Q: What does r²SCAN give for YNi$_{3}$B$_{2}$ (P6/mmm)?
A: The energy above hull is 73 meV/atom, the cohesive energy is 5.53 eV/atom, the states at Fermi level is 0.62 per eV per atom, the unenhanced Sommerfeld coefficient is 8.76 mJ/(mol K²) and the density is 7.19 g/cm³.

Q: What does r²SCAN give for PdCuAg$_{2}$ (F$\bar{4}$3m)?
A: The energy above hull is 99 meV/atom, the cohesive energy is 3.42 eV/atom, the states at Fermi level is 0.27 per eV per atom, the unenhanced Sommerfeld coefficient is 2.52 mJ/(mol K²) and the density is 10.45 g/cm³.